amorphous Al63Y37 oxide
functional: r2SCAN+rVV10
remark: a learned potential made the glass
mass density: 4.01 g cm⁻³

R32 Ni3S2(10-11) on Fdd2 Sr3P4(100), fit 3
functional: r2SCAN+rVV10
remark: this method failed a lab check: work of separation
interface separation energy: 1.31 J/m^2

Y3Ni3InSb2(010) surface (Imm2), no spin
functional: r2SCAN meta-GGA
surface energy: 1.14 J/m^2

Zr6PtSb2 (P-62m)
functional: r2SCAN meta-GGA
imaginary part of the interband dielectric function at 0.5 eV: 47
imaginary part of the interband dielectric function at 0.75 eV: 36
imaginary part of the interband dielectric function at 1 eV: 29
imaginary part of the interband dielectric function at 1.25 eV: 32
imaginary part of the interband dielectric function at 1.5 eV: 34
imaginary part of the interband dielectric function at 2 eV: 21

Fr2LiAcCl6 (Fm-3m)
functional: r2SCAN+rVV10 shifted to the HSE06 gap
photon energy at which the direct absorption coefficient reaches 10 μm⁻¹: 6.98 eV
direct-transition absorption coefficient α(589 nm): 0.00 per μm
ideal solar conversion efficiency of a 0.5 micron thick PV cell without phonon-assisted absorption: 0.0 %

Tl2ZnF4 (I4/mmm), on the lattice of K2ZnF4
functional: HSE06 hybrid DFT
computed band gap Eg: 4.56 eV

CdZn3Sn4N8 (P1)
functional: HSE06 hybrid DFT
computed minimum direct band gap: 1.18 eV
computed band gap including spin-orbit coupling: 1.18 eV

BaGaN (C2/m)
functional: r2SCAN meta-GGA
unscreened plasma frequency: 2.46 eV
square root of the mean-square Fermi velocity: 4.79 ×10⁵ m/s
ρ·λ: 42.0 ×10⁻¹⁶ Ω m²
minimum unscreened plasma frequency: 0.89 eV
maximum plasma energy ħω_p: 3.18 eV
resistivity–mean free path product along the best axis: 26.0 ×10⁻¹⁶ Ω m²

DyCuS2 (Pnma)
functional: r2SCAN meta-GGA
energy offset between the first and second valence bands: 0.01 eV

RbHgTlCl6(11-20) surface (P312), 13.6 Å film
functional: HSE06 hybrid DFT
surface EA: 4.74 eV

Ca2AgTeO6 (P1), oxygen-site fluorine (F_O) (site 4 of 6), 1 in 18
functional: r2SCAN meta-GGA
near-Fermi-level density of states (DOS, window half-width ≈ 0.4 eV): 0.292 states/eV per atom

Tl2CdGeTe4 (I-42m)
functional: r2SCAN+rVV10
phononic thermal conductivity κph parallel to the crystallographic a axis at 300 K from the BTE at the r2SCAN level: 0.25 W/(m·K)
κL along b at 300 K (r2SCAN, phonon BTE): 0.25 W/(m·K)
r2SCAN BTE lattice thermal conductivity along c at 300 K: 0.57 W/(m·K)
κ-weighted median phonon MFP (r2SCAN, BTE, 300 K): 2.8 nm
isotropic average of the lattice thermal conductivity tensor at 300 K without isotopic disorder (phonon Boltzmann equation, r2SCAN meta-GGA): 0.36 W/(m·K)
four-phonon scattering rate of heat-carrying phonons normalized to their total rate at 300 K (Boltzmann equation, r2SCAN functional): 30.4 %

CuSiAsTe (R3m)
functional: r2SCAN meta-GGA
ρ: 5.216 g cm⁻³
mean nearest-neighbor separation: 2.420 angstrom
lattice parameter a: 4.034 angstrom
cell parameter along the c axis: 19.93 angstrom
mean interatomic distance between silicon and its 4 nearest neighbouring atoms: 2.504 angstrom

Rb4H2S (I41/amd)
functional: r2SCAN+rVV10
CBM effective mass: 2.60 mₑ

Sr3Ti2ZrO9 (P-3m1)
functional: DFT (PBEsol)
remark: without LO-TO splitting
highest-frequency Γ mode without LO–TO splitting: 845 cm⁻¹

Sn0.68Zn0.14Hf0.12Ge0.06O1.86 glass
functional: r2SCAN+rVV10
remark: a learned potential made the glass
average Born dynamical charge of germanium: 3.66 e
average Born dynamical charge of hafnium: 4.86 e
average Born dynamical charge of oxygen: -2.11 e
average Born dynamical charge of tin: 4.12 e
average Born dynamical charge of zinc: 2.25 e